Task: estimate the r²SCAN result for double perovskite NaLa₂RuO₆.
Answer: volume of the conventional unit cell (Z = 2) 266.4 Å³ and volume per atom 13.32 Å³

Q: What does HSE give for AgCuHgSnS₄ [I4̄]?
A: The cell volume (Z = 2) is 370.4 Å³ and the volume per atom is 23.15 Å³.

Task: estimate the HSE result for Pb3ZnSTe3 [R3m] (remark: doubtful: the cell may not be fully relaxed).
Answer: unit cell volume (hexagonal axes) 710.0 Å³ and number of formula units Z 3

Task: estimate the SCAN result for Bi4Si3O12 [I-43d].
Answer: unit-cell volume 1087 Å³, number of formula units Z 4 and volume per atom 14.30 Å³